Task: estimate the r²SCAN result for Ca2ZnAsP (space group Cmc2_1, orthorhombic).
Answer: volume per atom 22.9 Å³/atom

Q: What does r²SCAN+rVV10 give for Pt2Se (space group Pm-3n)?
A: The volume per atom is 19.9 Å³/atom.

Q: What does r²SCAN give for PdPt3Zn (space group P2_1/m, monoclinic)?
A: The volume per atom is 14.9 Å³/atom.

Q: What does r²SCAN give for ScMn2Si2 (space group I4/mmm, tetragonal)?
A: The volume per atom is 14.7 Å³/atom.

Task: estimate the r²SCAN+U result for BaSrBiFeO6 (space group F-43m, cubic).
Answer: volume per atom 13.7 Å³/atom

Task: estimate the r²SCAN result for Zr4GaGe (space group I422, tetragonal).
Answer: volume per atom 20.2 Å³/atom

Q: What does r²SCAN+D3(BJ) give for AsN (arsenic nitride) (space group C2/m, monoclinic)?
A: The volume per atom is 22.9 Å³/atom.

Q: What does GFN1-xTB (tight binding) give for GaB5P6 (space group P3m1) (+3% biaxial strain in the (10-10) plane)?
A: The volume per atom is 14.2 Å³/atom.